DFT results

r2SCAN+rVV10 and r2SCAN gives orthorhombic La4SeS5 (space group Immm) a wavenumber of the most intense infrared band of 233 1/cm, an IIR of the strongest band of 1603 km/mol, an infrared intensity sum of 5462 km/mol and a highest polar longitudinal optical phonon frequency of 325 1/cm.

r2SCAN+rVV10 and r2SCAN gives cinnabar-type mercury selenide a wavenumber of the most intense infrared band of 71 1/cm, an IIR of the strongest band of 63.1 km/mol, an infrared intensity sum of 274 km/mol and a highest polar longitudinal optical phonon frequency of 231 1/cm. Experiment gives HgSe (zinc blende, F-43m) a zone-centre LO phonon of 174 cm⁻¹ (298 K, resonance Raman scattering).

r2SCAN predicts that tetragonal BaAu2O4 (space group I4_1/a) has a wavenumber of the most intense infrared band of 606 1/cm, an IIR of the strongest band of 1143 km/mol, an infrared intensity sum of 2941 km/mol and a highest polar longitudinal optical phonon frequency of 669 1/cm.

r2SCAN predicts that monoclinic Ti(PO4)F (space group C2/c) has a wavenumber of the most intense infrared band of 995 1/cm, an IIR of the strongest band of 2560 km/mol, an infrared intensity sum of 11110 km/mol and a highest polar longitudinal optical phonon frequency of 1214 1/cm.

r2SCAN gives rhombohedral Zn3GaRhO6 (space group R3m) a wavenumber of the most intense infrared band of 366 1/cm, an IIR of the strongest band of 1063 km/mol, an infrared intensity sum of 5767 km/mol and a highest polar longitudinal optical phonon frequency of 673 1/cm.

r2SCAN predicts that Hg2CdZnS4 (space group I-42m) has a wavenumber of the most intense infrared band of 206 1/cm, an IIR of the strongest band of 1575 km/mol, an infrared intensity sum of 2733 km/mol and a highest polar longitudinal optical phonon frequency of 302 1/cm.

r2SCAN+U and HSE06 gives triclinic Ba2Ni7F18 (space group P-1) a wavenumber of the most intense infrared band of 352 1/cm, an IIR of the strongest band of 589 km/mol, an infrared intensity sum of 5543 km/mol and a highest polar longitudinal optical phonon frequency of 550 1/cm.

r2SCAN predicts that tetragonal Ba3Sc2O6 (space group I4/mmm) has a wavenumber of the most intense infrared band of 297 1/cm, an IIR of the strongest band of 4071 km/mol, an infrared intensity sum of 9333 km/mol and a highest polar longitudinal optical phonon frequency of 681 1/cm.

r2SCAN predicts that monoclinic La2Ti2O5Se2 (space group C2/m) has a wavenumber of the most intense infrared band of 867 1/cm, an IIR of the strongest band of 6079 km/mol, an infrared intensity sum of 20243 km/mol and a highest polar longitudinal optical phonon frequency of 1014 1/cm.

r2SCAN+U and HSE06 gives tetragonal ZnFe2F6 (space group P4_2/mnm) a wavenumber of the most intense infrared band of 410 1/cm, an IIR of the strongest band of 804 km/mol, an infrared intensity sum of 2118 km/mol and a highest polar longitudinal optical phonon frequency of 533 1/cm.

r2SCAN gives monoclinic Sb4O5Br2 (space group P2_1/c) a wavenumber of the most intense infrared band of 455 1/cm, an IIR of the strongest band of 2329 km/mol, an infrared intensity sum of 10390 km/mol and a highest polar longitudinal optical phonon frequency of 857 1/cm.

r2SCAN gives Ba3In(BO3)3 (space group R-3) a wavenumber of the most intense infrared band of 1183 1/cm, an IIR of the strongest band of 3771 km/mol, an infrared intensity sum of 11913 km/mol and a highest polar longitudinal optical phonon frequency of 1313 1/cm.